Calculated properties

Within AMSET without the carriers' screening of phonons (r²SCAN's bands fitted to HSE06's, with spin-orbit coupling), yttrium bismuth telluride (YBiTe3) (R-3m) (temperature: 600, bands: hse06, carriers: holes, doping: 19) is found to have an AMSET thermopower at 600 K for 10¹⁹ cm⁻³ hole doping of 106 μV K⁻¹, a p-type PF_max (AMSET, 600 K) of 5.5 μW/(cm K²), a (S²σ)_max for hole doping along the highest-PF axis (AMSET, T = 600 K) of 8.1 μW/(cm K²), a ratio of the maximum p-type power factor along the best axis to the worst-axis power factor at the same carrier concentration (AMSET, 600 K) of 19.6 and a dimensionless figure of merit at 600 K, optimized over hole concentration, for an assumed phonon thermal conductivity of 0.27.